DFT results

crystal, symmetry, theory, result
hexagonal Pt2Ag7, #189, DFT-PBEsol, unit-cell volume 147.3 Å³; number of atoms in the cell 9
Ba2Y2O5, C2/m, PET-OMAD-S (machine-learned potential), unit cell volume 306.8 Å³; number of formula units Z 2
tetragonal Cu8Co, #139, DFT-r2SCAN, unit cell volume 206.7 Å³; number of atoms in the cell 18; volume per atom 11.48 Å³
hexagonal PdCu, #187, AM05, unit-cell volume (Z = 1) 26.23 Å³